| compound | symmetry | functional | result |
|---|---|---|---|
| PtS | P42/m | r2SCAN+rVV10 | cell volume V 272.3 Å³; number of formula units Z 8 |
| SnO2 | P2/m | HSE06 | cell volume V (9 atoms) 108.3 Å³ |